Calculated properties

According to HSEsol, Cs2W3O9(TeO3) in P63, no. 173 has a calculated E_g (direct) of 4.07 eV. At the r2SCAN+D3(BJ) level, α-KrF2 in I4/mmm (at 4 GPa) shows a volume of 15.5 A^3/atom. According to r2SCAN meta-GGA, ScZn4Ga2 in Cmmm, no. 65 has an interband part of Im ε(ω) at a photon energy of 3 eV of 21 and an interband part of Im ε(ω) at a photon energy of 5 eV of 6.1. According to r2SCAN+rVV10, Cs2UCd2As4 in C2/m, no. 12 has a cesium electric field gradient (V_zz) of -7.46 ×10²¹ V/m², an asymmetry parameter of the electric field gradient at Cs of 0.20, a Cs quadrupolar coupling constant C_Q (absolute value) of 0.619 MHz, a highest Cs NQR frequency of 0.132 MHz, a cadmium electric field gradient (V_zz) of 4.12 ×10²¹ V/m² and an asymmetry parameter of the electric field gradient at Cd of 0.54. At the r2SCAN meta-GGA level, VWRh6 in P-6m2, no. 187 shows an average interband contribution to Im(ε) in the 800–2500 nm range of 43. According to r2SCAN meta-GGA, ordered Ba1.5Sr0.5ZnWO6 in R3m, no. 160 has a square root of the per-axis mean-square displacement (MSD) of Ba at 0 K of 0.035 angstrom, a square root of the per-axis mean-square displacement (MSD) of Sr at 0 K of 0.048 angstrom, a square root of the per-axis mean-square displacement (MSD) of Zn at 0 K of 0.042 angstrom, a square root of the per-axis mean-square displacement (MSD) of W at 0 K of 0.026 angstrom and a square root of the per-axis mean-square displacement (MSD) of O at 0 K of 0.060 angstrom. At the r2SCAN meta-GGA level, YRhSi3 in I4mm, no. 107 shows a density of states at the Fermi level of 0.29 per eV per atom. According to HSE06 + spin-orbit coupling, n-type carriers in SrHf(AsO4)2 in C2/m, no. 12 has a Seebeck coefficient (1e+18 cm⁻³ doping, 900 K) of -674 μV/K, a Seebeck coefficient (1e+19 cm⁻³ doping, 900 K) of -476 μV/K, a Seebeck coefficient (1e+20 cm⁻³ doping, 900 K) of -280 μV/K and a Seebeck coefficient (1e+21 cm⁻³ doping, 900 K) of -99 μV/K.